Calculated properties

Calculations on BiSi2O4 in C2 with r²SCAN+rVV10 yield a volume of the unit cell of 2289 Å³ and a number of formula units Z of 20.

With LDA, we obtain for NaNCO in R-3 a conventional cell volume (hexagonal axes, 72 atoms) of 1172 Å³.